crystal; symmetry; observed; theory; remark; result
InSbSn₃(107) slab; Imma; -; r2SCAN+rVV10; -; γ_surf 0.57 J/m^2
Sr3Tc2O7; I4/mmm; -; r²SCAN; -; "energy above the convex hull 0.0 meV/atom; cohesive energy of the solid 5.69 eV atom⁻¹; density 5.92 g/cm^3"
N₂SiTi₃; P6₃/mmc; -; PBEsol; -; atomic volume 11.1 Å3/atom
LiSrSbS3; P21/c; -; r²SCAN; -; "DOS effective mass md* of the conduction band 0.52 m_e; effective density of states in the conduction band at room temperature 9.3e+18 cm⁻³; energy separation to the next conduction band 0.28 eV; effective hole mass 1.4 m_e; mdh* 1.7 m_e; effective density of states in the valence band at room temperature 5.7e+19 cm⁻³"
AuCs₂H₆Sc; Cm; -; r²SCAN; doubtful; electron effective mass m* 1.40 m_e
Fe₂O₇Si₂; Aea2; -; r2SCAN+U; -; "density 2.86 g/cm^3; decomposition energy ΔEd (compound minus competing phases) 95 meV/atom"
IrSn₂SrZn; P4/nmm; -; r²SCAN; -; "abs. cross section per particle volume (small sphere in water, 400–700 nm) 20 μm²/μm³; abs. cross section per particle volume (small sphere in water, 700–1350 nm) 7.1 μm²/μm³"
calcium cyanamide (CaCN₂); P2₁/c; CaCN2 (R-3m): formation enthalpy -0.921 eV/atom (298 K); r²SCAN; -; E_f -0.96 eV atom⁻¹